Computed values

Within r2SCAN, BaSi₇P₁₀ [#1] is found to have a r2SCAN bandgap divided by the mean electron effective mass of 2.6 eV/mₑ.